Calculated properties

C8H18N2O4 (space group C2/m), at 6 GPa by r2SCAN+D3(BJ) -> first-shell H bond distance (max.) 1.089 Å, (V − V0)/V0 -18.39 %